DFT results

Cl incorporated on the O sublattice (Cl_O) in tetragonal Ge3O4 [P42/mbc, no. 135] (Wyckoff site 8g, x = 0.33, y = 0.83, z = 0.25) was studied in HSE, where its transition level above valence band (+1/0) equals 2.33 eV, its transition level below conduction band (+1/0) equals 0.85 eV, its transition level above valence band (0/-1) equals 2.55 eV and its transition level below conduction band (0/-1) equals 0.63 eV.
A Mo vacancy defect (Vac_Mo) in orthorhombic MoHoB4 [Pbam, no. 55] was studied in r²SCAN with HSE06 band edges (remark: further charges may be stable; 4f levels left out), where its transition level above valence band (-1/-2) equals 0.10 eV and its transition level below conduction band (-1/-2) equals 0.41 eV.